DFT (r2SCAN) predicts that Cu2RhTi3 (P4/mmm, No. 123) (remark: another spin order may be lower) has a M_tot of 1.36 μB per formula unit. DFT (r2SCAN) predicts that Hf4C3As (P6_3/mmc, No. 194) has a total spin moment of 0.00 μB per formula unit. DFT (PBEsol) gives CoAu6Al (P4/mmm, No. 123) (remark: not the ground state) a net moment per formula unit of 0.00 μB. HSE06+D3 predicts that InGaS3 (Cmc2_1, No. 36) has a M_tot of 0.00 μB per formula unit. r2SCAN+rVV10 gives Ca3V2O8 (C2/m) a magnetic moment of 0.00 μB per formula unit. hybrid DFT (HSE06) gives Ba5Bi3O (I4/mcm, No. 140) (remark: the magnetic order is undecided) a net moment of 0.00 μB/formula unit. DFT (r2SCAN) predicts that Sc2Ag2C (P-3m1) has a total spin moment of 0.00 μB per formula unit. DFT (r2SCAN) gives Mg7TiNbO6N3 (P3m1, No. 156) a total spin moment of 0.00 μB/formula unit. DFT (r2SCAN) predicts that Cs2Cd2AsTeCl (I4mm, No. 107) has a total spin moment of 0.00 μB per formula unit. PBE0 predicts that Mn2ZrTiO6 (R3, No. 146) has a total magnetic moment per formula unit of 0.00 μB. DFT (r2SCAN) gives HoFe2Si2 (I4/mmm, No. 139) (remark: 4f moments left out) a total spin moment of 5.0 μB/formula unit. r2SCAN+rVV10 predicts that tin diiodide (P-3m1, No. 164) has a magnetic moment per formula unit of 0.00 μB. DFT (PBE) predicts that Zr6GeSb2 (P-62m, No. 189) has a net moment of 0.00 μB/formula unit. r2SCAN+rVV10 predicts that ZnZrCl6 (P-31c, No. 163) has a magnetic moment per formula unit of 0.00 μB. r2SCAN+rVV10 gives lead(II) sulfate (Ama2, No. 40) a net moment per formula unit of 0.00 μB. DFT (r2SCAN) gives Co3OsO8 (Immm, No. 71) (remark: the magnetic order is undecided) a total magnetic moment of 1.0 μB/formula unit. DFT (PBE) gives CoNiSi2 (Pmm2, No. 25) a total magnetic moment of 0.32 μB per formula unit. DFT (r2SCAN) gives Ti2CoAl2 (R3m, No. 160) (remark: another spin order may be lower) a magnetic moment per formula unit of 0.64 μB. r2SCAN+rVV10 predicts that RbKZn3Te4 (Ima2) has a magnetic moment of 0.00 μB/formula unit. DFT (r2SCAN) gives MoPO4F (C2/c, No. 15) (remark: another spin order may be lower) a magnetic moment of 2.00 μB/formula unit. DFT (PBEsol) predicts that RbEuSe2 (R-3m, No. 166) (remark: another spin order may be lower) has a total magnetic moment per formula unit of 6.0 μB. r2SCAN+U+rVV10 predicts that TiBr2Cl (Cmcm, No. 63) (remark: the magnetic order is undecided) has a M_tot of 1.0 μB per formula unit. r2SCAN+U predicts that CuCd4O5 (P21/c) (remark: the magnetic order is undecided) has a total magnetic moment of 1.0 μB/formula unit. DFT (LDA) gives B2 MnPt (Pm-3m) (remark: not the ground state) a magnetic moment per formula unit of 4.15 μB. DFT (r2SCAN) predicts that Nb5N4 (I4/mmm, No. 139) has a magnetic moment of 0.00 μB per formula unit. DFT (r2SCAN) gives Fe2In3 (P-3m1) (remark: another spin order may be lower) a total magnetic moment of 4.88 μB/formula unit. DFT (r2SCAN) predicts that TaNi6Al (P-6m2, No. 187) has a total magnetic moment per formula unit of 0.00 μB. DFT (PBEsol) predicts that Sr5Rh2Pd2Ge4H5F (I-4m2, No. 119) has a net moment per formula unit of 0.00 μB. r2SCAN+rVV10 gives NbMo2Re (Immm, No. 71) a net moment per formula unit of 0.00 μB. r2SCAN+rVV10 gives Si2Se3 (Cm) a total spin moment of 0.00 μB per formula unit. DFT (r2SCAN) predicts that ScFeRh2 (P4/mmm, No. 123) (remark: the magnetic order is undecided) has a M_tot per f.u. of 0.00 μB. r2SCAN+rVV10 gives sodium hexafluorophosphate (P1, No. 1) a total spin moment of 0.00 μB/formula unit.